Simulation summary

r2SCAN predicts that Na3Zn2SbO6 (space group C2/m) has a harmonic vibrational heat capacity per unit volume at 298 K calculated with r2SCAN of 3.03 MJ/(m³·K).